DFT results

r2SCAN gives monoclinic Bi2Pd5Sb2 (No. 12) a resistivity times mean free path along worst axis of 16.8 ×10⁻¹⁶ Ω m².
r2SCAN gives tetragonal ordered Hf0.8Ti0.2Ru (No. 123) a resistivity times mean free path along worst axis of 25.8 ×10⁻¹⁶ Ω m².
r2SCAN gives Ag8BiSe6 (R-3) a resistivity times mean free path along worst axis of 66.0 ×10⁻¹⁶ Ω m².
r2SCAN gives tetragonal FeNb4Si (No. 124) a resistivity times mean free path along worst axis of 29.7 ×10⁻¹⁶ Ω m².
r2SCAN gives tetragonal Co2Si2Tm (No. 139) a resistivity times mean free path along worst axis of 18.5 ×10⁻¹⁶ Ω m².
r2SCAN gives monoclinic CuLa4Ni2 (No. 9) a resistivity times mean free path along worst axis of 35.0 ×10⁻¹⁶ Ω m².
r2SCAN predicts that VFe4Ga (Cmmm) has a resistivity times mean free path along worst axis of 15.8 ×10⁻¹⁶ Ω m² and a spin polarisation of current of 68 %.
r2SCAN gives Ru4Rh2Pt3 (C2/m) a resistivity times mean free path along worst axis of 8.26 ×10⁻¹⁶ Ω m².